Crystal, Space group, Case, Functional, Remark, Result
O0.6Zn0.2Sn0.2 glass, -, "C_O center, site average", HSE06, this method failed its lab check; a learned potential made the glass; only 3 of 6 sites gave a value; often metastable, double donor level (2+/+) above E_v 2.91 eV; double donor level (2+/+) below E_c -0.36 eV
AuCl, I41/amd, O on Cl's site, r2SCAN+rVV10 with HSE06 band edges, -, acceptor level (0/-) above E_v 0.91 eV; acceptor level (0/-) below E_c 1.24 eV